First-principles data

We ran r2SCAN+rVV10 on triclinic Re$_3$TlSe$_4$Cl$_2$ (P$\bar{1}$) and found that its electron DOS mass m$_{de}$ is 2.9 m_0, its effective DOS N$_c$ (T = 300 K) is 1.3e+20 per cm³, its CB1–CB2 separation is 0.46 eV, its hole effective mass is 3.8 m_0, its DOS effective mass m*$_{DOS}$ (holes) is 9.0 m_0 and its hole effective density of states (Nv) at 300 K is 6.7e+20 per cm³. We ran r2SCAN+U on tetragonal Mo$_2$PaAcO$_8$ (I$\bar{4}$) and found that its occupation n_6d per Ac atom is 1.1, its mean energy of the filled actinium 6d states measured from the valence band edge is -4.57 eV, its occupation n_5f per Ac atom is 0.5, its mean energy of the filled actinium 5f states measured from the valence band edge is -3.83 eV, its occupation n_6d per Pa atom is 1.5 and its mean energy of the filled protactinium 6d states measured from the valence band edge is -5.13 eV. When Ta3Nb3As3Sb2P (C2) (-1.5% biaxial strain in the (001) plane) is calculated with GGA-PBEsol, the average volume per atom is 17.6 Å3/atom. We ran r2SCAN+SOC on beta-KBiP2Se6 and found that its valence-band spin-splitting energy is 36 meV, its k-linear spin-splitting coefficient of the valence band is 0.23 eV Å and its spin-orbit-induced spin splitting in the conduction band is 150 meV. When orthorhombic RuNbB$_3$ (Cmcm) is calculated with r²SCAN, the density of states at the Fermi level is 0.36 per eV per atom. We ran CHGNet 0.3.0 (machine-learned potential) on tetragonal MgLi$_2$GeTe$_4$ (I$\bar{4}$) (+2% (001) biaxial strain) and found that its average volume per atom is 31.2 Å3/atom. We ran GGA-PBEsol on Nb substituting for Ti (site 1 of 2) in Cu2Ti3O8 (C2/m) (1 in 6) (remark: not the ground state) and found that its cell spin magnetic moment is 3 Bohr magnetons and its maximum local spin moment is 0.499 Bohr magnetons. We ran HSE on the Vac$_\text{O}$-Vac$_\text{Sc}$ complex in cubic Sc$_2$O$_3$ (remark: the host may rearrange around v_O–v_Sc(+2); shallow levels aren't counted) and found that its highest stable q is 2 e. We ran r²SCAN on orthorhombic Sn$_2$BaO$_3$ (Cmcm) and found that its energy spacing of the two uppermost valence bands is 0.62 eV. We ran r2SCAN+rVV10 shifted to the HSE06 gap on monoclinic Tl$_2$SeHCl (P2$_1$/m) and found that its calculated blueshift of the absorption onset from the bandgap is 0.20 eV, its E$_{onset}$ (direct absorption, α = 10/μm) is 2.89 eV, its α at 589 nm (direct transitions only) is 0.00 per μm and its limiting efficiency of a 0.5-micrometre-thick solar cell based on the direct absorption spectrum is 16.9 %. When the random-alloy phase of V$_x$Sn$_{1-x}$O$_2$ (x = 0.25) (P4$_2$/mnm) is calculated with r2SCAN+U, the average V–O nearest-neighbor distance is 1.97 Å and the average Sn–O nearest-neighbor distance is 2.06 Å. We ran r2SCAN+rVV10 on stibnite-type BiSbSe$_3$ and found that its B$_0$ is 30 GPa.